Calculated properties

[r²SCAN] N2PSiTi4 [P-6m2]: electronic DOS at the Fermi energy = 0.35 per eV per atom
[r²SCAN] AcGa [Cmcm]: absorption cross section per particle volume (C_abs/V) for a small sphere immersed in water, 400 to 700 nm = 14 μm²/μm³, absorption cross section per particle volume (C_abs/V) for a small sphere immersed in water, 700 to 1350 nm = 5.6 μm²/μm³